Calculations on the (101) surface of CuSi2P3 [Cc] with r²SCAN yield a surface energy γ of 0.9 J/m². Calculations on the (101) surface of orthorhombic Hf-Cr-Ga compound Hf3Cr2Ga6 [Pmmn, no. 59] with r²SCAN yield a surface energy γ of 1.6 J/m². With r2SCAN+rVV10, we obtain for the (110) surface of cubic Pa-Hf-Tc compound PaHfTc2 [Fm-3m, no. 225] a surface energy γ of 2.1 J/m². With r²SCAN, we obtain for the (101) surface of tetragonal Ca-Sc-Au compound CaScAu4 [P4/mmm, no. 123] (13.3 Å film) a surface energy γ of 1.2 J/m². With r2SCAN+rVV10, we obtain for the (11-24) surface of hexagonal TaVB4 (tantalum vanadium boride) [P6/mmm, no. 191] a surface energy γ of 2.5 J/m². With r2SCAN+rVV10, we obtain for the (110) surface of cubic Y4CoPd3Sb4 (yttrium cobalt palladium antimonide) [P-43m, no. 215] a surface energy γ of 1.4 J/m². With HSE06, we obtain for the (11-20) surface of trigonal CdHg2ZnS4 (cadmium mercury zinc sulfide) [P3m1, no. 156] (6.1 Å film) a surface energy γ of 0.3 J/m². Calculations on the (010) surface of orthorhombic InAlN2 (indium aluminum nitride) [Pmc2_1, no. 26] with r²SCAN yield a surface energy γ of 1.7 J/m².